Computed values

When Hf3Tl2Se4Br6 in P-3 is calculated with r²SCAN+rVV10, the mean atomic volume is 29.2 Å³/atom.

When InCuCs2Cl6 in R3m is calculated with rev-vdW-DF2, the E_form is -1.54 eV per atom.

We ran PET-OMAD on AlMoZr2 in Fm-3m and found that its isochore slope dP/dT at 300 K computed with a machine-learned force field is 3.22 MPa/K.

We ran r2SCAN meta-GGA on In2AlP2As in P3m1 (remark: doubtful) and found that its static dielectric constant ε0 is 12.0.

We ran r2SCAN meta-GGA on chalcopyrite NaPN2 in I-42d and found that its D_calc is 3.17 g/cm³, its E_hull (compound itself excluded from the hull) is -211 meV/atom and its cohesive energy per atom is 4.31 eV per atom.

When Ru3ThSi2 in P6/mmm (compare: mixture) is calculated with DFT (PBE), the volume per atom (PBE) is 16.57 Å³/atom and the energy of formation calculated with the PBE functional is -0.730 eV per atom.

We ran r²SCAN+rVV10 on BeAg2Cl6 in C222 and found that its energy width ΔE of the transparent range above the lowest plasmon resonance is 2.29 eV, its spectral bandwidth of optical hyperbolicity is 2.32 eV, its C* is 24, its color coordinate L* is 69, its color coordinate a* is -7 and its CIELAB b* is 23.

When Fe4CoMgO8 in F-43m is calculated with r²SCAN+U, the theoretical band gap is 1.14 eV.

We ran DFT (PBEsol) on Ru2NaAs2 in Pnma and found that its E_form is -0.26 eV per atom.

When ZnRuMg2 in F-43m is calculated with r2SCAN meta-GGA, the D_calc is 5.75 g/cm³, the cohesive energy per atom is 2.81 eV per atom and the electronic density of states at the Fermi level N(EF) is 0.39 per eV per atom.

We ran r2SCAN meta-GGA on Al9O3N7 in R3m and found that its bulk modulus K is 211 GPa.

When B1 magnesium selenide is calculated with DFT (PBEsol), the cell parameter a is 5.448 Å, the D_calc is 4.243 g/cm³, the nearest-neighbor distance averaged over all atoms is 2.724 Å and the average distance between Mg and its 6 nearest neighbours is 2.724 Å. Experiment gives it a = 5.462 Å (rock salt) and a density of 4.2 g/cm³ (rock salt).

When alpha-sodium disilicate is calculated with the Bethe-Salpeter equation (on r²SCAN's bands, from G0W0's gap), the theoretical first bright exciton energy (based on the G0W0 gap) is 7.20 eV.

When TaN in P-62m is calculated with DFT (PBEsol), the N(E) within ~0.2 eV of EF is 0.096 states/eV per atom, the direction-averaged Drude plasma frequency is 3.266 eV, the in-plane Drude plasma frequency is 3.262 eV, the c-axis Drude plasma frequency is 3.276 eV, the ⟨ρλ⟩ (orientational average) is 34.35 10⁻¹⁶ Ω m² and the basal-plane resistivity scaling figure of merit (ρ0λ) is 33.38 10⁻¹⁶ Ω m².

When In3Pd4Sc in P4/mmm (spin polarisation off) is calculated with DFT (PBE), the shear modulus is 33 GPa and the E is 91 GPa.

We ran DD-r²SCANH with spin-orbit coupling on PtKRb2H3 in P4/mmm and found that its theoretical band gap is 2.85 eV.